DFT results

Formula	Symmetry	Theory	Result
Be2Zn3SSe4	Imm2	PET-OMat-S (machine-learned potential)	volume of the conventional unit cell (Z = 2) 406.1 Å³; volume per atom 20.30 Å³
InSe	Pnnm	r²SCAN	volume of the conventional unit cell 222.0 Å³; number of atoms in the cell 8; volume per atom 27.76 Å³
Ge5SnN8	I-4	PET-MAD-S 1.6 (machine-learned potential)	volume of the conventional unit cell 332.6 Å³; number of formula units Z 2; volume per atom 11.88 Å³
Cs2AgNbS4	Fddd	r²SCAN+rVV10	volume of the conventional unit cell 2030 Å³; number of formula units Z 8
La5Tl3	I4/mcm	r²SCAN	volume of the conventional unit cell (32 atoms) 1065 Å³
KLaTi2O6	Fm-3m	PBE	volume of the conventional unit cell 485.1 Å³; number of formula units Z 4
CaAu2O4	I4_1/a	r²SCAN	volume of the conventional unit cell (Z = 4) 364.0 Å³
Sc3BiTe2	Immm	r²SCAN	volume of the conventional unit cell (12 atoms) 312.5 Å³; volume per atom 26.04 Å³
3C-GeC	-	r²SCAN	volume of the conventional unit cell 95.60 Å³; number of atoms in the cell 8
BiSbS2I2	Pmn2_1	r²SCAN	volume of the conventional unit cell 387.6 Å³; number of atoms in the cell 12
ScCu5	F-43m	PET-MAD-S 1.6 (machine-learned potential)	volume of the conventional unit cell (24 atoms) 314.7 Å³; volume per atom 13.11 Å³
SrThF6	P-6m2	PBE0	volume of the conventional unit cell 111.2 Å³; number of atoms in the cell 8
MgZn3Te4	I-42m	r²SCAN	volume of the conventional unit cell 477.4 Å³; number of atoms in the cell 16
InAu2Sb	Pmma	r²SCAN	volume of the conventional unit cell (8 atoms) 184.1 Å³
MoNbN2	P-6m2	PET-MAD-S 1.6 (machine-learned potential)	volume of the conventional unit cell (Z = 1) 41.47 Å³
SrMgAg	P4/nmm	PET-OMat-S (machine-learned potential)	volume of the conventional unit cell 173.4 Å³; number of atoms in the cell 6
TiAl2	Fm-3m	PET-OMat-S (machine-learned potential)	volume of the conventional unit cell (Z = 4) 238.9 Å³
SiGe5Sb8	Pm	PBE	volume of the conventional unit cell (14 atoms) 444.1 Å³
PdAu4	Immm	HSE06	volume of the conventional unit cell (10 atoms) 170.0 Å³
SrAg2Au4	I4/mmm	r²SCAN+rVV10	volume of the conventional unit cell (Z = 2) 278.6 Å³; volume per atom 19.90 Å³
RuSi	P63/mmc	PET-OMAD-S (machine-learned potential)	volume of the conventional unit cell 55.53 Å³; number of formula units Z 2
Y2MgS2F4	I4mm	r²SCAN	volume of the conventional unit cell 314.1 Å³; number of formula units Z 2
IrCoSi2	Pmn2_1	PBE	volume of the conventional unit cell (8 atoms) 104.8 Å³
Sc3Al2GaN6	C2/m	PBE	volume of the conventional unit cell (Z = 2) 245.3 Å³; volume per atom 10.22 Å³
HfZrMoIr	F-43m	PET-MAD-S 1.6 (machine-learned potential)	volume of the conventional unit cell (16 atoms) 284.2 Å³
Rb2KCrI6	P-3m1	SevenNet-l3i5 (machine-learned potential)	volume of the conventional unit cell (10 atoms) 508.6 Å³
Nb2InB	R-3m	r²SCAN	volume of the conventional unit cell (hexagonal axes) 198.5 Å³; number of formula units Z 3
Ni2Pd3Cu	P4/mmm	r²SCAN	volume of the conventional unit cell (Z = 1) 78.24 Å³; volume per atom 13.04 Å³
CaOs2O6	Pnma	r²SCAN	volume of the conventional unit cell 425.9 Å³; number of formula units Z 4
Sn2GeC	P-6m2	PBEsol	volume of the conventional unit cell 182.8 Å³; number of atoms in the cell 8
PbCdTe2	P4/mmm	LAK	volume of the conventional unit cell (Z = 1) 135.7 Å³
hexagonal diamond Si	P63/mmc	rSCAN	volume of the conventional unit cell 80.52 Å³; number of atoms in the cell 4